{"formula": "TiTaWGa", "sg": "F-43m, #216", "xc": "r2SCAN", "unit cell volume [Å³]": 258.7, "number of atoms in the cell": 16}
{"formula": "LaMn3AlN4", "sg": "I41/a", "xc": "r2SCAN", "unit cell volume [Å³]": 1760, "number of formula units Z": 16}
{"formula": "NbZr3N4", "sg": "P4/mmm, #123", "xc": "PBE", "unit cell volume [Å³]": 94.80, "number of formula units Z": 1}
{"formula": "Sb2SeTe2", "sg": "R3m", "xc": "PET-MAD-S 1.6+D3(BJ) (machine-learned potential)", "unit cell volume (hexagonal axes, 15 atoms) [Å³]": 459.9}
{"formula": "LiPd3", "sg": "Cmmm, #65", "xc": "PBEsol", "unit cell volume [Å³]": 111.7, "number of formula units Z": 2}
{"formula": "Al2SeS", "sg": "R3m", "xc": "PBE+D3(BJ)", "unit cell volume (hexagonal axes) [Å³]": 274.5, "number of atoms in the cell": 12, "volume per atom [Å³]": 22.87}
{"formula": "Al4PAs2Sb", "sg": "I-4, #82", "xc": "LDA", "unit cell volume [Å³]": 369.9, "number of formula units Z": 2, "volume per atom [Å³]": 23.12}
{"formula": "Al3BO6", "sg": "P-1", "xc": "r2SCAN", "unit cell volume [Å³]": 164.0, "number of formula units Z": 2}